{"formula": "trigonal SrHgBiH", "sg": "P3m1, trigonal", "xc": "r2SCAN meta-GGA", "volume of the conventional unit cell [Å³]": 101.0, "number of atoms in the cell": 4}
{"formula": "tetragonal SrCaZr2O6", "sg": "I-42m, tetragonal", "xc": "r2SCAN meta-GGA", "volume of the conventional unit cell [Å³]": 271.2, "number of formula units Z": 2}
{"formula": "tetragonal Sc2Ag3Au", "sg": "P4mm, tetragonal", "xc": "r2SCAN meta-GGA", "volume of the conventional unit cell (Z = 1) [Å³]": 110.9, "volume per atom [Å³]": 18.49}
{"formula": "rhombohedral Cd2BiCl", "sg": "R3m, rhombohedral", "xc": "PET-OMat-S (machine-learned potential)", "volume of the conventional unit cell (hexagonal axes, 12 atoms) [Å³]": 445.8}
{"formula": "triclinic C14H6Br2O2", "sg": "P-1, triclinic", "xc": "r²SCAN+D3(BJ)", "volume of the conventional unit cell [Å³]": 553.2, "number of formula units Z": 2}
{"formula": "rhombohedral Cs2LiCoCl6", "sg": "R-3m, rhombohedral", "xc": "r²SCAN+rVV10", "volume of the conventional unit cell (hexagonal axes, Z = 6) [Å³]": 1487}
{"formula": "Pt2Ni4AlGe5", "sg": "I4/mmm", "xc": "PET-OMat-S (machine-learned potential)", "volume of the conventional unit cell [Å³]": 335.0, "number of formula units Z": 2}
{"formula": "orthorhombic Mg2MnHf3Ir6", "sg": "Immm, orthorhombic", "xc": "r2SCAN meta-GGA", "volume of the conventional unit cell [Å³]": 382.6, "number of atoms in the cell": 24, "volume per atom [Å³]": 15.94}
{"formula": "orthorhombic Cs2MnSnTe4", "sg": "Fddd, orthorhombic", "xc": "MACE-MPA-0 (machine-learned potential)", "volume of the conventional unit cell (64 atoms) [Å³]": 2848, "volume per atom [Å³]": 44.50}
{"formula": "tetragonal VMn2", "sg": "I4/mmm, tetragonal", "xc": "MACE-MPA-0 (machine-learned potential)", "volume of the conventional unit cell (6 atoms) [Å³]": 71.42}
{"formula": "trigonal RhCo2", "sg": "P-3m1, trigonal", "xc": "DFT (PBEsol)", "volume of the conventional unit cell [Å³]": 35.13, "number of formula units Z": 1}
{"formula": "monoclinic LiCuCoF6", "sg": "Pc, monoclinic", "xc": "r2SCAN meta-GGA", "volume of the conventional unit cell [Å³]": 190.3, "number of formula units Z": 2, "volume per atom [Å³]": 10.57}
{"formula": "orthorhombic Y2AuGe", "sg": "Amm2, orthorhombic", "xc": "r2SCAN meta-GGA", "volume of the conventional unit cell [Å³]": 190.0, "number of atoms in the cell": 8}
{"formula": "CdHgO2", "sg": "I-42d", "xc": "DFT (PBEsol)", "volume of the conventional unit cell [Å³]": 271.0, "number of formula units Z": 4}
{"formula": "tetragonal Mg3La4Ge", "sg": "P4/mmm, tetragonal", "xc": "DFT (PBEsol)", "volume of the conventional unit cell [Å³]": 228.9, "number of formula units Z": 1}
{"formula": "LuHf2N2", "sg": "R-3m", "xc": "DFT (PBEsol)", "volume of the conventional unit cell (hexagonal axes) [Å³]": 214.0, "number of atoms in the cell": 15}
{"formula": "tetragonal CdHgZn2Se4", "sg": "I-4, tetragonal", "xc": "HSE06 hybrid DFT", "volume of the conventional unit cell [Å³]": 415.7, "number of formula units Z": 2}
{"formula": "monoclinic Cs2UNp2Te6", "sg": "C2/m, monoclinic", "xc": "r²SCAN+rVV10", "volume of the conventional unit cell [Å³]": 953.3, "number of formula units Z": 2}
{"formula": "triclinic C15H14ClCuN3O6", "sg": "P-1, triclinic", "xc": "r²SCAN+rVV10", "volume of the conventional unit cell (80 atoms) [Å³]": 781.6}
{"formula": "orthorhombic ZrMnGe", "sg": "Pnma, orthorhombic", "xc": "r2SCAN meta-GGA", "volume of the conventional unit cell (Z = 4) [Å³]": 205.2}
{"formula": "orthorhombic InGaSe2", "sg": "I222, orthorhombic", "xc": "DFT (PBEsol)", "volume of the conventional unit cell [Å³]": 390.8, "number of formula units Z": 4}
{"formula": "tetragonal ordered MgS0.5Te0.5", "sg": "I-42d, tetragonal", "xc": "HSE06 hybrid DFT", "volume of the conventional unit cell [Å³]": 441.2, "number of atoms in the cell": 16}
{"formula": "tetragonal LaCuOS (lanthanum copper oxysulfide)", "sg": "P4/nmm, tetragonal", "xc": "r²SCAN+D4", "volume of the conventional unit cell (8 atoms) [Å³]": 133.5}
{"formula": "tetragonal HfRh4In2Si", "sg": "P4/mmm, tetragonal", "xc": "optB88-vdW", "volume of the conventional unit cell [Å³]": 128.3, "number of formula units Z": 1}
{"formula": "rhombohedral CoPd5", "sg": "R32, rhombohedral", "xc": "r2SCAN meta-GGA", "volume of the conventional unit cell (hexagonal axes) [Å³]": 261.9, "number of atoms in the cell": 18, "volume per atom [Å³]": 14.55}
{"formula": "monoclinic Sc4YN5", "sg": "C2/m, monoclinic", "xc": "DFT (PBE)", "volume of the conventional unit cell (20 atoms) [Å³]": 243.9}
{"formula": "monoclinic TlCrP2Se7", "sg": "C2, monoclinic", "xc": "r²SCAN+rVV10", "volume of the conventional unit cell [Å³]": 583.7, "number of atoms in the cell": 22}
{"formula": "monoclinic Cu8Ti3", "sg": "C2/m, monoclinic", "xc": "EAM (force field)", "volume of the conventional unit cell (22 atoms) [Å³]": 299.9, "volume per atom [Å³]": 13.63}
{"formula": "rhombohedral La2ZnRuO6", "sg": "R-3, rhombohedral", "xc": "r2SCAN meta-GGA", "volume of the conventional unit cell (hexagonal axes) [Å³]": 371.7, "number of formula units Z": 3}
{"formula": "LiH", "sg": "Fm-3m", "xc": "r²SCAN+D4", "volume of the conventional unit cell [Å³]": 63.36, "number of atoms in the cell": 8}
{"formula": "cubic Pd2AgSb", "sg": "Fm-3m, cubic", "xc": "r2SCAN meta-GGA", "volume of the conventional unit cell (Z = 4) [Å³]": 274.2}
{"formula": "orthorhombic Na3POS3 (sodium trithiophosphate)", "sg": "Cmc21, orthorhombic", "xc": "DFT (PBE)", "volume of the conventional unit cell (Z = 4) [Å³]": 673.6, "volume per atom [Å³]": 21.05}